Computed values

monoclinic Pd₅Pt₂In₂ intermetallic (space group C2/m) by DFT-r2SCAN => reflectance (450 nm) 55 %, reflectance (550 nm) 59 %, reflectance (633 nm) 63 %, reflectance (650 nm) 63 %
cubic Zr₃HfCN₃ (space group Pm-3m) by DFT-r2SCAN => reflectance (450 nm) 12 %, reflectance (550 nm) 80 %, reflectance (633 nm) 85 %, reflectance (650 nm) 86 %